Simulation summary

We ran r²SCAN+rVV10 on AlCrS3 [Cmc2_1] and found that its θ_CW is 120 K.
When SrMgIrO6 [P312] is calculated with DFT (r2SCAN), the θ_CW is 197 K.
When CuZnGe2O6 [C2/c] is calculated with r²SCAN+U, the θ_CW is -5.0 K.
We ran DFT (r2SCAN) on Ti2TaZn6 [P6/mmm] and found that its θ_CW is 73 K.
When Rb4VBr6 [R-3c] is calculated with r²SCAN+U+rVV10, the θ_CW is 0.14 K.
When YFeO4 [I4_1/amd] is calculated with r²SCAN+U, the θ_CW is 135 K.
When Li2Fe2Mo3O12 [Pbcn] is calculated with r²SCAN+U, the θ_CW is -11 K.
When Co(HSeO3)2·2H2O [P2_1/c] is calculated with r²SCAN+U+rVV10, the θ_CW is 3.5 K.
When Y2CoNiZn [Imm2] is calculated with DFT (r2SCAN), the θ_CW is -51 K.
We ran DFT (r2SCAN) on SrVGe3 [P6_3/mmc] (remark: The state that began with all its spins parallel has lost its moments, and lies 6.0 meV per spin above this order in r2SCAN, which is far less than parallel spins do in the model. So its spins don't follow the model, and none of these values can be relied on) and found that its θ_CW is -270 K.
We ran DFT (r2SCAN) on La4CuAl3O12 [Im-3m] and found that its θ_CW is -8.0 K.
We ran DFT (r2SCAN) on YFe2O4 [P-1] and found that its θ_CW is -280 K. Measurements on YFe2O4 (R-3m) find a Curie-Weiss temperature of -400 K (single crystal, oxygen-deficient, non-stoichiometric, magnetic susceptibility).
We ran r²SCAN+U on ZrTaVO6 [P4_2nm] and found that its θ_CW is -0.16 K.
When PbFe(SeO4)2 [C2/m] is calculated with r²SCAN+U, the θ_CW is 0.20 K.